1. Fm-3m CdF2(111) on Cmcm La3TaO7(110): r2SCAN+rVV10 with HSE06 band edges valence band offset (CdF$_2$ relative to La$_3$TaO$_7$) -2.21 eV, conduction band offset (CdF$_2$ relative to La$_3$TaO$_7$) -1.91 eV